Calculated properties

r2SCAN+rVV10 predicts that C12H8Ag3N3O7 (space group P-1) has a mean Ag Bader volume of 19.3 Å³, a mean C Bader volume of 9.1 Å³, a mean O Bader volume of 14.9 Å³, a mean N Bader volume of 10.3 Å³ and a mean H Bader volume of 5.5 Å³.